r²SCAN+rVV10 gives C₁₂H₆O₂Br₄ (space group C2) a bulk over shear modulus of 1.98, a longitudinal sound speed of 3.13 km/s, a transverse sound speed of 1.72 km/s, a mean sound speed of 1.92 km/s, a Debye temperature of 240 K and a minimum lattice thermal conductivity of 0.65 W/(m K).
r2SCAN gives Rh₅Pt₇ (space group C2/m) (remark: metallic, and in good metals electrons carry most of the heat) a bulk over shear modulus of 2.42, a longitudinal sound speed of 4.61 km/s, a transverse sound speed of 2.38 km/s, a mean sound speed of 2.67 km/s, a Debye temperature of 324 K and a minimum lattice thermal conductivity of 0.87 W/(m K).
r2SCAN gives ZrPd₆Pt (space group P4/mmm) (remark: metallic, and in good metals electrons carry most of the heat) a bulk over shear modulus of 3.01, a longitudinal sound speed of 4.75 km/s, a transverse sound speed of 2.28 km/s, a mean sound speed of 2.56 km/s, a Debye temperature of 305 K and a minimum lattice thermal conductivity of 0.83 W/(m K).
r2SCAN predicts that HfTiON₂ (space group I4mm) has a bulk over shear modulus of 3.73, a longitudinal sound speed of 6.34 km/s, a transverse sound speed of 2.82 km/s, a mean sound speed of 3.18 km/s, a Debye temperature of 378 K and a minimum lattice thermal conductivity of 1.1 W/(m K).
r2SCAN gives Hf2FePtBi2 (space group I-42d) a bulk over shear modulus of 2.32, a longitudinal sound speed of 3.97 km/s, a transverse sound speed of 2.08 km/s, a mean sound speed of 2.32 km/s, a Debye temperature of 251 K and a minimum lattice thermal conductivity of 0.59 W/(m K).
r2SCAN predicts that La₂Pd₈As (space group Amm2) (remark: metallic, and in good metals electrons carry most of the heat) has a bulk over shear modulus of 3.35, a longitudinal sound speed of 4.27 km/s, a transverse sound speed of 1.97 km/s, a mean sound speed of 2.22 km/s, a Debye temperature of 248 K and a minimum lattice thermal conductivity of 0.64 W/(m K).
r2SCAN gives Sr₃PdPt₆B₂ (space group R3̄m) (remark: metallic, and in good metals electrons carry most of the heat) a bulk over shear modulus of 2.18, a longitudinal sound speed of 4.14 km/s, a transverse sound speed of 2.21 km/s, a mean sound speed of 2.47 km/s, a Debye temperature of 283 K and a minimum lattice thermal conductivity of 0.71 W/(m K).
r²SCAN+rVV10 gives C₁₈H₂₂N₄O₈ (space group P1̄) a bulk over shear modulus of 2.23, a longitudinal sound speed of 4.28 km/s, a transverse sound speed of 2.27 km/s, a mean sound speed of 2.54 km/s, a Debye temperature of 367 K and a minimum lattice thermal conductivity of 1.2 W/(m K).